Calculated properties

| formula | space group | case | method | remark | result |
|---|---|---|---|---|---|
| theta-TaN | P-6m2 | H on the N site, 12.5% H substitution | AM05 | - | N(E) within ~0.4 eV of E_F 0.336 states/eV per atom |
| Hf4C3S | Cmmm | - | HSE | - | N(E) within ~0.4 eV of E_F 0.192 states/eV per atom |
| C8H6As2O2Te4 | P-1 | under 1.5 GPa pressure | optB86b-vdW | - | N(E) within ~0.4 eV of E_F 0.133 states/eV per atom |
| Sc2In4TeS7 | Pm | - | DFT-LDA | - | N(E) within ~0.4 eV of E_F 0.430 states/eV per atom |
| Fe7Rh | Im-3m | neutral Fe-on-Rh antisite, 32-atom host supercell | OFR2 | - | N(E) within ~0.4 eV of E_F 0.951 states/eV per atom; degree of spin polarisation around E_F -8.84 %; total magnetization of the cell 76.21 μ_B; largest local spin magnetic moment μ_spin 2.664 μ_B |
| Sc2SbBi | P63/mmc | - | N12 | doubtful | N(E) within ~0.4 eV of E_F 0.336 states/eV per atom |
| Y6IrSe12 | R-3 | - | GGA-PBEsol | - | N(E) within ~0.4 eV of E_F 0.755 states/eV per atom |
| MnFe4Pt3Pd4 | Pmmm | - | rMS-RPBEl | not the ground state | N(E) within ~0.4 eV of E_F 0.715 states/eV per atom; degree of spin polarisation around E_F -45.66 %; largest local spin magnetic moment μ_spin 3.973 μ_B |
| BaMgAg | I4/mmm | neutral Mg self-interstitial, 30-atom host supercell | HSEsol | - | N(E) within ~0.4 eV of E_F 0.650 states/eV per atom |
| CaCo2SiP | I4mm | Fe on the Co site, 1 in every 10 substituted | HISS | - | N(E) within ~0.4 eV of E_F 0.210 states/eV per atom |
| Sc3GaN | Pm-3m | neutral N-on-Ga antisite, 35-atom host supercell | HSE | - | N(E) within ~0.4 eV of E_F 0.452 states/eV per atom |
| NbNi2Si3 | Cm | - | GGA-PBEsol | doubtful: it relaxed to a cell whose proportions differ from the given one's by over 8% | N(E) within ~0.4 eV of E_F 0.396 states/eV per atom; highest Γ-point phonon frequency of the simulation cell 382.2 cm⁻¹ |
| V2NiAu | P4/mmm | neutral Ni vacancy, 32-atom host supercell | DFT-LDA | - | N(E) within ~0.4 eV of E_F 1.104 states/eV per atom |
| In3AlN3As | Pm | - | HSE | - | N(E) within ~0.4 eV of E_F 0.063 states/eV per atom |
| Ba2AgCu | P-1 | - | GGA-PBEsol | - | N(E) within ~0.4 eV of E_F 0.735 states/eV per atom |
| TiSe2 | Fd-3m | in the unit cell of TiS2 | GGA-PBEsol | - | N(E) within ~0.4 eV of E_F 0.324 states/eV per atom |